At the r2SCAN level, Au1 La2 O1 P2 (No. 12) shows a shortest P–P distance of 2.22 Å, a shortest Au–P distance of 2.42 Å and a shortest La–O distance of 2.42 Å. According to r2SCAN, the Mg-Pd-Au-Zn compound Mg3PdAu5Zn3 (No. 44) (+1.5% uniaxial strain along [100], other dimensions held) has a near-Fermi-level density of states (DOS, window half-width ≈ 0.4 eV) of 0.251 states/eV per atom, a strain-induced change in total energy of 2.023 meV/atom and a σ (uniaxial, tension positive) of 2.490 GPa. At the r2SCAN level, the Hf-Co-Al compound Hf6Co7Al16 (No. 225) shows an averaged Hf self-IFC of 153 N/m, an averaged Co self-IFC of 148 N/m and an averaged Al self-IFC of 158 N/m. At the r2SCAN level, Ba2 Br1 H3 (No. 164) shows a coefficient of thermal expansion (CTE) in the a direction at 300 K of 19.7 ppm/K, a b-axis CTE at 300 K of 19.7 ppm/K and a coefficient of thermal expansion (CTE) in the c direction at 300 K of 32.0 ppm/K. At the r2SCAN+U level, Mn1 O24 P6 V3 (No. 1) shows a band gap pressure coefficient of 12.1 meV/GPa, a calculated band gap volume deformation potential of -0.80 eV, a calculated volume deformation potential of the minimum direct band gap of -1.00 eV, a relative change in magnetic moment per unit volumetric strain, (dM/M)/(dV/V) of 0.24 and a bulk modulus of 66.4 GPa. At the r2SCAN+U level, Cs4Rb2ZnCoO5 (Cm) shows a shortest Co–O distance of 1.82 Å, a shortest Zn–O distance of 1.88 Å, a shortest Rb–O distance of 2.74 Å and a shortest Cs–O distance of 2.92 Å. According to HSE06 with spin–orbit coupling, Al2SiS (I-42d) has a σaa/τ at zero doping and T = 900 K of 0.00025 ×10¹⁸ per Ω m s and an intrinsic σ/τ along c at 900 K of 0.00028 ×10¹⁸ per Ω m s. At the Boltzmann equation in r2SCAN+U level, Cu3 K2 O12 Se4 (No. 2) shows a wave-like tunneling fraction of the lattice thermal conductivity at 300 K from the Boltzmann transport equation with r2SCAN+U of 36.00 % and a r2SCAN+U BTE mode-averaged phonon linewidth normalized by frequency at 300 K of 4.10 %. According to r2SCAN, ytterbium boride (YbB12) (No. 225) has an avg. Bader charge (Yb) of 1.65 e and an avg. Bader charge (B) of -0.14 e. According to r2SCAN+rVV10, a (001) slab of cesium samarium tungsten oxide (CsSmW2O8) (No. 15) has a surface energy σ of 0.84 J/m2. According to r2SCAN, cobalt nickel copper germanide (CoNiCuGe2) (No. 156) has a formation enthalpy of 0.05 eV/atom. According to r2SCAN, NbFeSb (F-43m) (remark: signs depend on the cell's orientation) has a r41 Pockels coefficient of -2.09 pm/V.